According to BEEF-vdW, orthorhombic AlPmO3 (No. 62) (remark: 4f moments left out) has a net magnetic moment of 0.00 μB per formula unit. At the r²SCAN level, tetragonal MnCrV2 (No. 123) shows a net moment m per formula unit of 0.7 Bohr magnetons. At the r²SCAN level, monoclinic Ho5S7 (No. 12) (remark: 4f moments left out) shows a net moment per formula unit of 0.00 μB. At the r²SCAN level, tetragonal Sn2Ru (No. 140) shows a magnetic moment per formula unit of 0.00 μB. At the HSE06 level, tetragonal Ni4Rh (No. 87) shows a total spin moment of 4.25 μB/formula unit. According to PBE+D3, hexagonal Pb3Sc5 (No. 193) has a total spin moment of 0.00 μB/formula unit. According to GGA-PBEsol, tetragonal VGaCu4O8 (No. 119) (remark: another spin order may be lower) has a total magnetic moment of 2.86 μB/formula unit. According to r²SCAN, trigonal In2CoNi2 (No. 156) (remark: another spin order may be lower) has a total magnetic moment of 1.90 μB/formula unit. At the PBE+U level, orthorhombic Bi2NiFeO8 (No. 44) (remark: another spin order may be lower) shows a net moment per formula unit of 6.06 μB. According to r²SCAN+rVV10, tetragonal rubidium indium diselenide (No. 140) has a magnetic moment per formula unit of 0.00 μB. According to r²SCAN, rhombohedral Fe6W5Ti2 (No. 166) has a magnetic moment per formula unit of 0.00 μB. According to LDA, monoclinic Co4B3 (No. 15) has a total spin moment of 0.49 μB per formula unit.